DFT results

NiPt<sub>2</sub>Zn [Cmmm] | r2SCAN | logarithmic derivative of the magnetic moment with respect to volume: 1.16 | inverse volume compressibility: 214 GPa
Sb<sub>0.5</sub>V<sub>1.5</sub>O<sub>5</sub> [C2/c], disordered solid solution | r2SCAN | formation energy per atom: -2.2 eV per atom
BaCa<sub>2</sub>P<sub>2</sub> [P-3m1], hole transport | r2SCAN with spin–orbit coupling | (S²σ/τ)_max at T = 300 K: 31 ×10¹⁰ W/(m K² s) | (S²σ/τ)_max at T = 600 K: 36 ×10¹⁰ W/(m K² s) | (S²σ/τ)_max at T = 900 K: 36 ×10¹⁰ W/(m K² s)
Na<sub>6</sub>CrH<sub>8</sub> [Fm-3m] | HSE06 | calculated energy gap for one spin direction: 4.80 eV
ordered MgS<sub>0.625</sub>Se<sub>0.25</sub>Te<sub>0.125</sub> [P3m1] | PET-OMat-S (machine-learned potential) | G<sub>VRH</sub>: 17.07 GPa | Young's modulus (Voigt–Reuss–Hill average): 45.76 GPa | single-crystal elastic constant C11: 71.60 GPa | single-crystal elastic constant C12: 38.19 GPa | single-crystal elastic constant C13: 31.72 GPa | single-crystal elastic constant C33: 82.61 GPa
ordered Sc<sub>0.75</sub>Al<sub>0.25</sub>N [Pmmn], (010) facet, 11.1 Å thin film | HSE03 | calculated bandgap energy: 1.3 eV
Bi<sub>2</sub>RuO<sub>6</sub> [C2/m] | r2SCAN | E above hull: 0.0 meV/atom | cohesive energy: 4.27 eV per atom | mass density: 8.58 g/cc | formation energy with SOC: -1.058 eV per atom
PbMnF<sub>6</sub> [R-3] | HSE06 | formation energy per atom: -2.5 eV per atom
Fe<sub>5</sub>Al<sub>4</sub>Si [P4/mmm], (001) facet, terminated by Al over Fe, Al, Fe, Al and Fe | r2SCAN | WF: 4.4 eV
LiNb5C4O2 [P-3m1] | r2SCAN | formation energy per atom: -1.2 eV per atom
1T-stannic sulfide, applied [0001]–[11-20] shear of +1.5% | HSE06+D3 | calculated bandgap energy: 2.5 eV; vs observed: unstrained SnS2 (hexagonal, P-3m1): band gap 2.3 eV
Ba2MgS3 [P-3m1] | PBEsol | min. optical phonon freq. at Γ (imag. as negative): 66.86 cm⁻¹ | mean high-frequency relative permittivity: 5.597 | directionally averaged long-wavelength refractive index: 2.366 | double refraction (n<sub>e</sub> − n<sub>o</sub>): 0.027